Simulation summary

Formula & Symmetry & Method & Mean distance from K to its 9 nearest neighbours [Å] \\
\hline
KRbSe2O8F2 & P1 & PBEsol & 2.966 \\